DFT results

Calculations on rhombohedral SrPtCuZn [R3m, rhombohedral] with AM05 yield a DOS within ~0.2 eV of E_F of 0.389 states/eV per atom and a Fermi-surface average of v_F of 6.167 10⁵ m/s.

Calculations on monoclinic Ca₂YMoO₆ [C2/m, monoclinic] with r²SCAN+U yield a convex hull distance ΔE_hull of 53 meV atom⁻¹ and a volumetric mass density of 4.56 g/cm³.

With AFQMC on the volume (against r²SCAN), we obtain for tetragonal Sr₂TeF₂ [I4/mmm, tetragonal] a volume correction ΔV/V from AFQMC of -0.6 %.

With r²SCAN shifted to the HSE06 gap, we obtain for monoclinic NaAgCO₃ [C2/c, monoclinic] a long-wavelength index of refraction of 1.85, a high-frequency dielectric constant ε_∞ of 3.44, an index of refraction n for 589 nm light of 1.91, a double refraction at long wavelengths of 0.070, a birefringence at a wavelength of 589 nm of 0.065 and an Abbe's number of 21.

With MGGAC, we obtain for tetragonal Sr₂FeIr₄Ge₃ [P4̄m2, tetragonal] (+0.75% uniaxial strain parallel to [110]) a DOS within ~0.2 eV of E_F of 0.480 states/eV per atom, a spin polarisation of the electronic states near the Fermi level of -32.05 % and a maximum spin magnetic moment on a single atom of 3.253 Bohr magnetons.

Calculations on tetragonal Ba₂CuWO₆ [I4/mmm, tetragonal] with GW (G₀W₀@r²SCAN) yield a QP weight at the VBM of 0.68 and a renormalisation factor Z at the conduction-band minimum of 0.65.

Calculations on orthorhombic Hf₃ZnO [Cmcm, orthorhombic] with r²SCAN yield an E_form of -1.23 eV atom⁻¹.

Calculations on hexagonal Sm₃MnGaS₇ [P6₃, hexagonal] (at T = 300 K) with r²SCAN yield an ω at 50% κ_ph accumulation of 35 cm^-1 and an ω at 90% κ_ph accumulation of 74 cm^-1.

Calculations on tetragonal Zr₂Si₂TeSe [P4mm, tetragonal] with HSE06 yield an incompressibility of 64 GPa.

With r²SCAN+SOC, we obtain for Hf4Zn2Cd5 [P2/m] a computed VBM–CBM gap of 0.00 eV.

Calculations on monoclinic LaCuSnS₃ [P2₁/m, monoclinic] with r²SCAN yield an effective mass m_n* for electrons 9° away from the c axis of 0.67 m_e, a conduction-band effective mass along b of 0.99 m_e and an electron effective mass at 9° from the normal to the bc plane of 1.4 m_e.

With r²SCAN+rVV10 with HSE06 band edges, we obtain for a Fe dopant on a Ge site (FeGe) in monoclinic LaInGeS₄ [P2₁, monoclinic] a (1+/0) defect level above the top of the valence band of 0.32 eV, a (1+/0) defect level below the bottom of the conduction band of 1.85 eV, a (0/1−) defect level above the top of the valence band of 0.42 eV, a (0/1−) defect level below the bottom of the conduction band of 1.75 eV, a (1−/2−) defect level above the top of the valence band of 1.55 eV and a (1−/2−) defect level below the bottom of the conduction band of 0.62 eV.

With r²SCAN, we obtain for monoclinic Ti₄InGa [C2/m, monoclinic] (remark: doubtful: the average over energy may be far from the value at the Fermi level itself, and can even change the other way) a DOS within ~0.2 eV of E_F of 0.753 states/eV per atom.

Calculations on Al2GaB6 [R-3m] with LDA yield a volume per atom of 8.6 Å3/atom.

With r²SCAN, we obtain for tetragonal TiWMn₂ [P4/mmm, tetragonal] an interband part of Im ε(ω) at a photon energy of 3 eV of 34 and an interband part of Im ε(ω) at a photon energy of 5 eV of 17.

Calculations on orthorhombic CaNi₂Pd₂Al₆ [Amm2, orthorhombic] (lattice fixed to that of CaNi₂Pd₂Ga₆) with r²SCAN-L yield a DOS within ~0.4 eV of E_F of 0.385 states/eV per atom.